DFT results

Crystal & Space group & Method & Calculated smallest vertical gap relative to the band gap Eg, both from DD-RSH-CAM [eV] \\
\hline
Ag2ZnGaF7 & Imma & DD-RSH-CAM with spin-orbit coupling & 0.03 \\
MgAl2O4 & Imma & DD-RSH-CAM & 0.00 \\